Calculated properties

According to MACE-MPA-0 (machine-learned potential), Al$_3$Cu$_2$ (I4/mmm) (at 4 GPa) has a lowest optical phonon at the zone centre (negative if imaginary) of 99.24 cm⁻¹. At the MACE-MPA-0 (machine-learned potential) level, Cs$_2$SnH$_6$ (P$\bar{3}$m1) shows a lowest optical phonon at the zone centre (negative if imaginary) of 42.50 cm⁻¹. At the rev-vdW-DF2 level, W2NiAl3 (R-3m) (-4.5% uniaxial strain along [0001]) shows a lowest optical phonon at the zone centre (negative if imaginary) of 116.8 cm⁻¹. According to PET-MAD-S 1.6 (machine-learned potential), CuO (P4$_2$/mmc) (-2.4% uniaxial strain along [100]) has a lowest optical phonon at the zone centre (negative if imaginary) of 167.1 cm⁻¹. At the LDA level, SnGe5C2 (Cmm2) shows a lowest optical phonon at the zone centre (negative if imaginary) of 88.78 cm⁻¹. According to MACE-MPA-0 (machine-learned potential), Sc3PtMn2 (P4/mmm) has a lowest optical phonon at the zone centre (negative if imaginary) of 80.86 cm⁻¹. According to PET-OMat-S (machine-learned potential), tetragonal CuNi2AuN (P4/mmm) has a lowest optical phonon at the zone centre (negative if imaginary) of 119.3 cm⁻¹. At the PBEsol level, FrBrCl (C2/m) (at 4 GPa) shows a lowest optical phonon at the zone centre (negative if imaginary) of 21.13 cm⁻¹, a mean electronic relative permittivity of 4.205 and a long-wavelength refractive index (mean over directions) of 2.051.